crystal, space group, case, theory, result
BaMgCu2, R3m, -, WC, density of states within about 0.2 eV of the Fermi level 0.550 states/eV per atom; mean Fermi velocity 4.677 10⁵ m/s
InSc₂Se, "R-3m, #166", "(11-20) facet, 3.6 Å thick layer", mBEEF, density of states within about 0.2 eV of the Fermi level 0.879 states/eV per atom